Computed values

## C13H14Cl2SiZr [P-1]
r²SCAN+rVV10 results
mean Bader charge (Zr): 2.18 e
mean Bader charge (Si): 2.89 e
mean Bader charge (C): -0.36 e
mean Bader charge (H): 0.07 e
mean Bader charge (Cl): -0.68 e

## quartz (silica) [P3221], germanium dopant on a silicon site next to a gallium dopant on a silicon site (Ge_Si–Ga_Si)
HSE06 results
net spin moment (charge 0): 1 μB

## chalcopyrite In0.5Ga0.5Sb, at 300 K
r²SCAN+rVV10 results
lattice thermal conductivity: 14 W/(m K)
isotopically pure lattice thermal conductivity: 14 W/(m K)
lattice thermal conductivity in 100 nm grains: 4.7 W/(m K)
lattice thermal diffusivity: 11 mm²/s
isochoric heat capacity: 1.27 MJ/(m³ K)
heat capacity weighted anharmonic linewidth percent of frequency: 0.77
lab value: In0.5Ga0.5Sb (alloy, F-43m): thermal conductivity = 0.053 W/(cm K), or 5.3 W/(m K) (polycrystal, 300 K)

## nickel orthosilicate [Fd-3m]
vdW-DF2 results
remark: in its own antiferromagnetic order
net moment: 0.00 μB per atom